Computed values

VB$_3$ in R$\bar{3}$m, no. 166, (10$\bar{1}$4) slab, terminated by B over V, B and B
functional: r2SCAN
surface energy: 2.81 J/m²

RbCu$_3$Se$_2$ in P$\bar{3}$m1, no. 164, at 300 K
functional: r²SCAN+rVV10
median free path (heat carriers): 7.3 nm
median speed (heat carriers): 1.8 km/s
median lifetime (heat carriers): 4.4 ps

C$_6$H$_4$N$_6$Se$_2$ in P$\bar{1}$, no. 2
functional: r²SCAN+D4
bulk modulus: 16 GPa

Ac$_2$P$_3$N$_7$ in C2/c, no. 15
functional: HSE06
theoretical band gap: 4.23 eV